{"formula": "V2Mo8Al", "sg": "C2/m", "xc": "r²SCAN", "density of electronic states at ε_F [per eV per atom]": 0.68}
{"formula": "Nb2Co2GeTi", "sg": "Pmc21", "xc": "MACE-MPA-0 (machine-learned potential)", "G_VRH [GPa]": 42.36, "aggregate Young's modulus Y (VRH) [GPa]": 117.9, "VRH Poisson's ratio": 0.392, "polycrystalline longitudinal sound velocity [km/s]": 5.446, "transverse elastic wave velocity in the polycrystal [km/s]": 2.298, "θ_D from elastic constants [K]": 316.3}